Calculated properties

orthorhombic ordered In0.25Ga0.75Se (Imm2, no. 44), chlorine substitutional on selenium (site 3 of 4), site fraction 1/16 by r2SCAN+D3(BJ) -> lattice constant a 3.817 Å, lattice constant b 32.58 Å, lattice constant c 6.595 Å, mean distance from the doped site to its 3 nearest neighbours 2.672 Å, change in volume per atom -0.190 %
monoclinic calcium lutetium gold telluride CaLuAuTe3 (P21/m, no. 11) by r2SCAN+rVV10 -> band centre from the valence band top (filled shells, Te 5s) -11.42 eV, electrons per atom (filled shells, Te 5p) 4.8, band centre from the valence band top (filled shells, Te 5p) -2.84 eV